Computed values

Nb-Fe-Al compound NbFe₆Al₆ (Immm) | r2SCAN meta-GGA | resistivity–mean free path product along the worst axis 22.3 ×10⁻¹⁶ Ω m² | transport spin polarisation -3 %
ScRh2Al (P4/mmm) | r2SCAN meta-GGA | resistivity–mean free path product along the worst axis 43.2 ×10⁻¹⁶ Ω m²
BaIn7 (P4/mmm) | r2SCAN meta-GGA | resistivity–mean free path product along the worst axis 62.7 ×10⁻¹⁶ Ω m²
Ti-Zn-Al compound Ti₆ZnAl₂ (C2/m) | r2SCAN meta-GGA | resistivity–mean free path product along the worst axis 61.6 ×10⁻¹⁶ Ω m²